Al3Ga3P2As4 (space group Cm) by DFT (PBEsol) -> unit cell volume (Z = 2) 526.3 Å³
trigonal CoMo2Ru7 (space group P3m1) by DFT (PBEsol) -> unit cell volume 134.3 Å³, number of atoms in the cell 10
cubic tricopper silicide (Cu3Si) (space group Pm-3m) by HSE06 hybrid DFT -> unit cell volume (4 atoms) 47.99 Å³, volume per atom 12.00 Å³
Ti2Au3 (space group P4/nmm) by MACE-MPA-0 (machine-learned potential) -> unit cell volume (10 atoms) 171.4 Å³
orthorhombic strontium iodide (SrI2) (space group Pbca) by PET-OMat-S+D3(BJ) (machine-learned potential) -> unit cell volume 976.9 Å³, number of formula units Z 8
tetragonal N5TaTi4 (space group I4/m) by r2SCAN meta-GGA -> unit cell volume (Z = 2) 194.6 Å³
rhombohedral As4CdIn4Se (space group R3m) by r2SCANh -> unit cell volume (hexagonal axes) 850.2 Å³, number of atoms in the cell 30, volume per atom 28.34 Å³
Co3NiCu2 (space group P4mm) by r2SCAN meta-GGA -> unit cell volume 66.25 Å³, number of formula units Z 1
Cd2ZnSe3 (space group Cc) by r2SCAN+rVV10 -> unit cell volume (Z = 4) 629.5 Å³
KTiSiO4F (space group Pna21) by r2SCAN meta-GGA -> unit cell volume 892.8 Å³, number of formula units Z 8
chalcopyrite CaGeN2 by r2SCAN meta-GGA -> unit cell volume (Z = 4) 210.6 Å³, volume per atom 13.16 Å³
tetragonal zinc silicate (Zn2SiO4) (space group I-42m) by DFT (PBEsol) -> unit cell volume 172.6 Å³, number of formula units Z 2